Computed values

## InGa5Sb4As2 [P1]
hybrid DFT (HSE06) results
unit cell volume (12 atoms): 332.9 Å³

## GaN₃Ti₄ [No. 194]
DFT (r2SCAN) results
unit cell volume (16 atoms): 178.6 Å³

## Ca₂Ir₂Ni [No. 71]
DFT-PBEsol results
unit cell volume: 193.0 Å³
number of atoms in the cell: 10

## HYZn [No. 129]
DFT-PBEsol results
unit cell volume: 99.90 Å³
number of atoms in the cell: 6